Simulation summary

## BaCdOPo (P6_3mc)
r2SCAN results
unit cell volume (8 atoms): 237.4 Å³

## CaSO4 (Cmcm)
MACE-MPA-0 (machine-learned potential) results
unit-cell volume (Z = 4): 350.2 Å³

## Zr5Ge3 (P6_3/mcm)
r2SCANh results
cell volume (Z = 2): 316.0 Å³

## La2CrO6 (C2/c)
r2SCAN results
cell volume: 512.9 Å³
number of formula units Z: 4
volume per atom: 14.25 Å³

## cubic TiS2 (Fd-3m)
vdW-DF2 results
cell volume (Z = 16): 1014 Å³

## cubic AlSb
PET-OMAD-S+D3(BJ) (machine-learned potential) results
unit cell volume: 225.6 Å³
number of formula units Z: 4

## Sc2PN (P4/mmm)
LDA results
volume of the conventional unit cell (Z = 1): 57.51 Å³

## C14 TiCr2
LAK results
unit cell volume (12 atoms): 189.0 Å³

## Pd8Au (C2/m)
GFN1-xTB (tight binding) results
conventional cell volume (18 atoms): 291.5 Å³
volume per atom: 16.20 Å³

## MgZn2O3 (C2/m)
PBEsol results
volume of the unit cell (24 atoms): 231.0 Å³

## Ca2Ni (Pnma)
PET-OMat-S (machine-learned potential) results
volume of the conventional unit cell (12 atoms): 342.8 Å³

## ZrGeF6 (R-3)
r2SCAN results
unit cell volume (hexagonal axes): 409.4 Å³
number of formula units Z: 3

## MoWSe2Te2 (P-6m2)
rev-vdW-DF2 results
volume of the conventional unit cell (6 atoms): 137.1 Å³

## Nb5Ge3 (I4/mcm)
r2SCAN results
unit-cell volume (Z = 4): 537.6 Å³

## ZrNiPtZn (I-4m2)
r2SCAN results
cell volume V (8 atoms): 121.3 Å³

## HfTa3O6 (R-3)
PBEsol results
unit-cell volume (hexagonal axes): 822.2 Å³
number of formula units Z: 6
volume per atom: 13.70 Å³

## Mg3PtAl3Si2 (P-62m)
r2SCAN results
unit cell volume (Z = 1): 154.3 Å³

## MgCd5S2Te4 (P3m1)
optB88-vdW results
remark: doubtful: the cell isn't fully relaxed
unit cell volume: 391.4 Å³
number of formula units Z: 1

## V4SiSb2 (I4/mcm)
r2SCAN results
unit-cell volume: 474.0 Å³
number of atoms in the cell: 28
volume per atom: 16.93 Å³

## CrAs2 (P-6m2)
BEEF-vdW results
cell volume (3 atoms): 53.03 Å³

## SnZn4S3Se2 (Imm2)
PET-OMat-S (machine-learned potential) results
cell volume (Z = 2): 477.6 Å³

## Ba2ScNbO6 (P4/mmm)
MACE-MPA-0 (machine-learned potential) results
cell volume V: 145.7 Å³
number of formula units Z: 1

## ZrTaC2 (P4/mmm)
PBEsol results
volume of the unit cell (4 atoms): 46.90 Å³
volume per atom: 11.73 Å³

## CeAm3O8 (R-3m)
r2SCAN results
unit cell volume (hexagonal axes, 36 atoms): 471.2 Å³

## Zr2C (P-3m1)
PBEsol results
unit cell volume (3 atoms): 50.69 Å³

## Y3AgGa2 (P-3m1)
r2SCAN results
unit cell volume: 278.8 Å³
number of atoms in the cell: 12

## Tb3Ni6Ga2 (Im-3m)
PBE results
cell volume (Z = 4): 704.4 Å³

## MnPd2Zn (Fm-3m)
TM results
cell volume V (Z = 4): 225.6 Å³

## Ta2Mo (P4/mmm)
EAM (force field) results
unit cell volume: 102.7 Å³
number of atoms in the cell: 6
volume per atom: 17.12 Å³

## MgAl2SnO6 (R32)
r2SCAN results
conventional cell volume (hexagonal axes, Z = 3): 285.6 Å³

## LaHfN2 (R-3m)
r2SCAN results
unit-cell volume (hexagonal axes, 12 atoms): 171.7 Å³

## TaPt2S6 (C2/m)
r2SCAN+D3(BJ) results
unit cell volume (Z = 2): 349.1 Å³